compound; symmetry; functional; splitting between the top valence band and the next same-spin band [eV]
C14H8Cu2N14; P21/c, no. 14; r²SCAN+rVV10; 0.00
Ba1 Eu2 O8 P2; R-3m, no. 166; r2SCAN; 0.00